* tetragonal TlAgCs2Cl4F2 in I4/mmm: SevenNet-l3i5+D3(BJ) (machine-learned potential) cell volume V 531.8 Å³, number of atoms in the cell 20, volume per atom 26.59 Å³
* InNbO4 in Cmmm: LDA cell volume V (Z = 2) 145.7 Å³
* tetragonal Pt2LaSi2 in I4/mmm: PBEsol cell volume V (10 atoms) 179.0 Å³
* trigonal WTaSSe3 in P3m1: PBE+D3(BJ) cell volume V 119.7 Å³, number of atoms in the cell 6